DFT results

We ran r2SCAN on Cr₂O (Pbcn) and found that its conventional cell volume (12 atoms) is 115.1 Å³. We ran r2SCAN+rVV10 on C₁₀H₁₂O₁₄Y₂ (P-1) and found that its conventional cell volume is 361.8 Å³ and its number of atoms in the cell is 38. When MgHg₃STe₃ (Amm2) is calculated with HSE06, the conventional cell volume is 518.4 Å³ and the number of formula units Z is 2. When RbFeSeS (Immm) is calculated with r2SCAN+rVV10, the conventional cell volume (Z = 4) is 442.2 Å³. When Zr₃NbC₂N₂ (R-3m) is calculated with r2SCAN, the conventional cell volume (hexagonal axes, 24 atoms) is 290.4 Å³. When Y₂GaVO₇ (Cm) is calculated with PBE, the conventional cell volume (22 atoms) is 325.8 Å³. We ran r2SCAN+rVV10 on Al4Sb2Te2Se (Cm) and found that its conventional cell volume (Z = 4) is 1077 Å³ and its volume per atom is 29.91 Å³. We ran OFR2 on Cd₂ZnSe₃ (P3m1) and found that its conventional cell volume is 157.0 Å³ and its number of atoms in the cell is 6. We ran PET-MAD-S 1.6 (machine-learned potential) on InGa5As6 (P-4m2) and found that its conventional cell volume (12 atoms) is 284.7 Å³. When BaInSnH (P3m1) is calculated with HSE06, the conventional cell volume (4 atoms) is 107.0 Å³ and the volume per atom is 26.76 Å³. We ran r2SCAN+U on La₃WO₇ (P2₁/m) and found that its conventional cell volume (22 atoms) is 326.9 Å³. When α-CsSnI₃ (Pm-3m) is calculated with r2SCAN, the conventional cell volume (5 atoms) is 243.3 Å³.